Simulation summary

Compound  Space group  Method  Intraband plasma frequency [eV]  RMS Fermi velocity [×10⁵ m/s]  ρλ [×10⁻¹⁶ Ω m²]  Smallest intraband plasma frequency [eV]  ħω_p (max) [eV]  Resistivity–mean free path product along the best axis [×10⁻¹⁶ Ω m²]
SnGaCu  R3̄m  r2SCAN meta-GGA  7.76  11.5  9.90  7.63  8.00  9.49
PdTi3S6  R-3  r2SCAN meta-GGA  1.82  3.11  47.9  1.59  2.20  33.9
Pt₃RhCa₂Ge₄  P4̄m2  r2SCAN meta-GGA  4.32  6.23  16.9  1.99  5.10  12.1
SrCaAl2  Cmcm  r2SCAN meta-GGA  2.28  4.12  42.3  1.82  2.61  34.1